SrMg(100) (Pm-3m)/YF3(010) (Pnma) | r2SCAN+rVV10 | shortest interfacial contact distance: 2.46 Å | interface dipole: 0.444 eV
Ba2Bi5Ga in I4mm | r2SCAN+rVV10 | ρ × λ (worst axis): 196 ×10⁻¹⁶ Ω m²
S5Sc4Se in C2/m, H interstitial defect (H_i), at the allowed chemical potentials that minimize its formation energy | r2SCAN with HSE06 band edges | formation energy in the +1 charge state with the Fermi level at the valence band maximum: -0.48 eV | formation energy in the 0 charge state with the Fermi level at the valence band maximum: 0.50 eV
Ca2O5SnZn in Cmc21, for T = 300 K | DFT (r2SCAN) | cubic-to-harmonic force ratio in percent at classical thermal displacements: 17 | percent of heat-carrying phonon scattering due to four-phonon processes: 6 | tunnelling contribution as a percentage of thermal conductivity: 10